Computed values

r²SCAN gives HfSiO4 (F-43m) a cell volume V (Z = 4) of 550.8 Å³.

GGA-PBEsol predicts that Sn4Ge2S3Te3 (Pm, No. 6) has a cell volume V of 311.3 Å³, a number of atoms in the cell of 12 and a volume per atom of 25.94 Å³.

r²SCAN predicts that Ag3Zn2Al (Cmmm) has a cell volume V (Z = 2) of 187.8 Å³.

GGA-PBEsol predicts that Nb2SB (P63/mmc, No. 194) has a cell volume V of 110.3 Å³, a number of formula units Z of 2 and a volume per atom of 13.78 Å³.